DFT results

monoclinic double perovskite Sr₂MnTeO₆ by HSE06 → calculated minimum vertical gap between the valence and conduction bands 2.57 eV, calculated band gap with SOC 2.58 eV